Simulation summary

* Cr3Pt3Au2 in Cmmm: DFT-HSE06 (remark: not the ground state) conventional cell volume 253.4 Å³, number of atoms in the cell 16
* ZnN4H8Br2 in C2/m: DFT-r2SCAN conventional cell volume (Z = 2) 309.5 Å³